RaCm2Si2S8 (Cc)
functional: r2SCAN+rVV10
energy above the convex hull: 4 meV atom⁻¹
cohesive energy per atom: 5.06 eV/atom
D_calc: 5.39 g/cm3
total magnetization: 14 μB per formula unit
SOC-corrected formation energy: -1.647 eV/atom

Tl2Zn3TcF12 (R-3m)
functional: r2SCAN
energy above the convex hull: 46 meV atom⁻¹
cohesive energy per atom: 3.83 eV/atom
D_calc: 5.36 g/cm3
SOC-corrected formation energy: -2.394 eV/atom

cubic Cs2SbBr6Cl (Fm-3m, cubic)
functional: r2SCAN+rVV10
energy above the convex hull: 80 meV atom⁻¹
cohesive energy per atom: 2.63 eV/atom
D_calc: 4.17 g/cm3
SOC-corrected formation energy: -1.172 eV/atom

orthorhombic CaSb2O9P2 (Pnma, orthorhombic)
functional: r2SCAN
energy above the convex hull: 105 meV atom⁻¹
cohesive energy per atom: 5.02 eV/atom
D_calc: 4.27 g/cm3
SOC-corrected formation energy: -2.186 eV/atom

Cm2SCl4 (C2/c)
functional: r2SCAN
energy above the convex hull: 4 meV atom⁻¹
cohesive energy per atom: 4.73 eV/atom
D_calc: 6.43 g/cm3
total magnetization: 0.00 μB per formula unit
SOC-corrected formation energy: -2.463 eV/atom

monoclinic Si2HI (P2_1, monoclinic)
functional: r2SCAN+rVV10
energy above the convex hull: 54 meV atom⁻¹
cohesive energy per atom: 3.44 eV/atom
D_calc: 3.02 g/cm3
SOC-corrected formation energy: -0.083 eV/atom

ScGaS2 (P63/mmc)
functional: r2SCAN
energy above the convex hull: 162 meV atom⁻¹
cohesive energy per atom: 4.60 eV/atom
D_calc: 3.53 g/cm3

orthorhombic CePN3 (Cmcm, orthorhombic)
functional: r2SCAN
energy above the convex hull: 0.0 meV atom⁻¹
cohesive energy per atom: 5.64 eV/atom
D_calc: 5.37 g/cm3

orthorhombic AlKRb2P2 (Ibam, orthorhombic)
functional: r2SCAN+rVV10
energy above the convex hull: 0.0 meV atom⁻¹
cohesive energy per atom: 2.87 eV/atom
D_calc: 2.78 g/cm3

monoclinic Fe2ZnLaO6 (Pm, monoclinic)
functional: r2SCAN+U
energy above the convex hull: 122 meV atom⁻¹
D_calc: 6.09 g/cm3

monoclinic TaYLi4O6 (C2, monoclinic)
functional: r2SCAN
energy above the convex hull: 63 meV atom⁻¹
cohesive energy per atom: 5.77 eV/atom
D_calc: 5.15 g/cm3
SOC-corrected formation energy: -2.813 eV/atom

orthorhombic CaKP3O9 (Pnma, orthorhombic)
functional: r2SCAN
energy above the convex hull: 6 meV atom⁻¹
cohesive energy per atom: 5.39 eV/atom
D_calc: 2.31 g/cm3